Simulation summary

At the r2SCAN+rVV10 level, Cs6AmS4 (space group P63mc) shows a magnetic moment of 0.00 μB per formula unit.
According to r2SCAN+rVV10, Cu2Al2Te3S (space group C2) has a magnetic moment of 0.00 μB per formula unit.
At the r2SCAN level, Fe2VAl (space group R3m) shows a magnetic moment of 0.00 μB per formula unit.
According to r2SCAN, B1 HoP (remark: not the ground state) has a magnetic moment of 3.99 μB per formula unit.
At the r2SCAN+U level, CeMn(AsO4)2 (space group I-4m2) shows a magnetic moment of 0.00 μB per formula unit.
According to r2SCAN+rVV10, Fe5Ni3 (space group R32) (remark: another spin order may be lower) has a magnetic moment of 16.66 μB per formula unit.
According to WC, NiAu (space group R-3m) has a magnetic moment of 0.43 μB per formula unit.
At the PBE level, KFeCl4 (space group Ama2) shows a magnetic moment of 0.00 μB per formula unit.